DFT results

Within GGA-PBEsol, tetragonal CuGa$_2$AsS$_2$ in I$\bar{4}$m2 (-2% [100] uniaxial strain) (remark: without LO-TO splitting) is found to have a top zone-centre optical mode of 350 cm-1. Within HSE, S on F's site in C15H13F in Cc is found to have a charge-state transition level (+1/0) referenced to the VBM of 0.14 eV, a charge-state transition level (+1/0) under the CBM of 4.09 eV, a charge-state transition level (0/-1) referenced to the VBM of 2.48 eV and a charge-state transition level (0/-1) under the CBM of 1.75 eV. trigonal ZnMnIrO$_6$ in P$\bar{3}$1c was studied in HSE, where its computed band gap E$_g$ equals 1.6 eV. Within HSE, RbZr2(AsO4)3 in R-3c is found to have a computed smallest direct gap of 6.47 eV and a computed band gap with SOC of 6.47 eV. tetragonal Mg$_3$Y$_4$Ga in P4/mmm was studied in PET-OMat-S (machine-learned potential), where its bulk modulus B$_0$ equals 44 GPa. Within r²SCAN, CsLa3F10 in Fm-3m is found to have an electron density-of-states effective mass of 3.9 m_0, an electron effective density of states (Nc) at 300 K of 2e+20 cm⁻³, a gap to the next-higher conduction band of 0.19 eV, a hole effective mass of 8.0 m_0, a density of states effective mass of holes of 13 m_0 and a 300 K effective density of valence-band states N$_V$ of 1.2e+21 cm⁻³. tetragonal Na$_2$LiInI$_4$ in I4/mmm was studied in GGA-PBEsol, where its lowest q = 0 optical phonon frequency ν$_{opt}$ (minus sign if imaginary) equals -94.80 cm-1, its average ε$_∞$ equals 5.303 and its long-wavelength index of refraction (isotropic average) equals 2.303. tetragonal Rh$_2$FeSi in I4/mmm was studied in r²SCAN, where its Bader volume averaged over Rh sites equals 15.4 Å^3, its Bader volume averaged over Fe sites equals 9.5 Å^3 and its Bader volume averaged over Si sites equals 11.3 Å^3. Within r²SCAN, a dilute Sr$_\text{Ti}$ center in rock-salt TiC is found to have a solution energy at the solubility limit of 6.98 eV and a relaxation volume ΔV$_{rel}$ of 14.6 Å³ per solute atom. cubic Co$_2$Zn$_3$Si in Fd$\bar{3}$m was studied in r²SCAN, where its shear modulus of elasticity equals 85.4 GPa, its tensile modulus equals 216 GPa, its Poisson coefficient equals 0.27, its mass per unit volume equals 7.73 g cm⁻³, its bulk modulus under hydrostatic loading equals 155 GPa and its elastic anisotropy index Aᵁ equals 0.00. Within r²SCAN, tetragonal Mg$_2$AgIn in P4/mmm is found to have a Bader volume averaged over Mg sites of 6.9 Å^3, a Bader volume averaged over Ag sites of 32.3 Å^3 and a Bader volume averaged over In sites of 35.3 Å^3. Within HSE06 + spin-orbit coupling, holes in orthorhombic SrSc$_2$O$_4$ in Pnma is found to have a maximum PF/τ at 300 K of 14 ×10¹⁰ W/(m K² s), a maximum PF/τ at 600 K of 27 ×10¹⁰ W/(m K² s) and a maximum PF/τ at 900 K of 34 ×10¹⁰ W/(m K² s). Within r²SCAN, cubic V$_6$AlAs in Pm$\bar{3}$ (remark: metallic, and in good metals electrons carry most of the heat) is found to have a bulk modulus divided by modulus of rigidity of 2.90, a compressional wave velocity of 6.55 km s⁻¹, a v$_t$ of 3.18 km s⁻¹, an average acoustic velocity of 3.58 km s⁻¹, a Debye temperature of 449 K and a minimum lattice thermal conductivity κ$_{min}$ of 1.3 W/(m·K). orthorhombic Sr$_3$In$_2$Sn in Cmmm was studied in r²SCAN, where its worst-axis resistivity scaling figure of merit ρ$_0$ × λ equals 58.8 ×10⁻¹⁶ Ω m². orthorhombic Zn$_2$OF$_2$ in Ibam was studied in r²SCAN, where its E above hull equals 85 meV/atom, its atomisation energy per atom equals 3.63 eV atom⁻¹ and its mass per unit volume equals 5.21 g cm⁻³. rhombohedral La$_2$Ag$_{12}$Al$_5$ in R$\bar{3}$m was studied in r²SCAN, where its worst-axis resistivity scaling figure of merit ρ$_0$ × λ equals 22.1 ×10⁻¹⁶ Ω m².